First-principles data

compound  space group  case  functional  remark  result  lab value
Ca$_{2}$Mg$_{2}$AgAu$_{3}$Zn$_{2}$  C2  -  r2SCAN meta-GGA  -  volume 21 Å³/atom  -
CsCuS$_{4}$  P2$_{1}$2$_{1}$2$_{1}$  (0 1 1) slab, top layer Cs, then S, from the bulk band edges  HSE06 hybrid DFT  -  surface ionization energy 4.5 eV  -
KUCl5  C2/c  -  r²SCAN+U  -  energy of formation -2.1 eV/atom  KUCl5 (phase not stated): formation enthalpy = -353.3 kcal/mol (298 K)
LaAg$_{3}$S$_{3}$  R$\bar{3}$  -  HSE06 hybrid DFT  -  computed least direct gap 2.25 eV  -
TaMoIr2Co4  Amm2  Re substituting for Mo, 1 in 4  PBEsol+DMFT  -  largest lasting moment of a d shell in the paramagnet 0.351 μB; largest instantaneous moment of a d shell 1.773 μB  -
Ir$_{2}$HfSn  P6$_{3}$/mmc  -  r2SCAN meta-GGA  -  wavelength (dip in reflectance) 670 nm; reflectance (dip in reflectance) 42 %  -
chalcopyrite Ga$_{0.5}$Al$_{0.5}$As  -  -  r2SCAN meta-GGA  without LO-TO splitting  top optical phonon 365 cm-1  -
tetragonal InGaAs$_{2}$(100) [zincblende (110)] covered by tetragonal AlGaAs$_{2}$(112) [zincblende (110)], fit 4  -  -  r²SCAN+rVV10 with dielectric-dependent hybrid r²SCAN band edges  not checked against measurements  valence offset (film less substrate) -0.50 eV; conduction offset (film less substrate) 0.77 eV  -
HfSnSSe$_{3}$  Pm  free-standing 2D crystal, 3L  r²SCAN+D3(BJ)  -  cleavage energy 0.3 J/m2  -
FeNi$_{4}$PdSb  P4/mmm  constrained to the FePt$_{4}$PdSb lattice  PBEsol+DMFT  -  largest lasting moment of a d shell in the paramagnet 2.881 μB; largest instantaneous moment of a d shell 2.985 μB  -
β-RbNdMo$_{2}$O$_{8}$  -  O-site F, 8d site (0.23, 0.41, 0.68)  r²SCAN with HSE06 band edges  4f levels left out  transition level above valence band (+1/0) 3.89 eV; transition level below conduction band (+1/0) 1.25 eV; transition level above valence band (0/-1) 5.03 eV; transition level below conduction band (0/-1) 0.10 eV  -
Mg4TaNb3N8  R-3m  -  r2SCAN meta-GGA  -  width of hyperbolic range 0.80 eV; mean interband ε2 from 800 to 2500 nm 0.54  -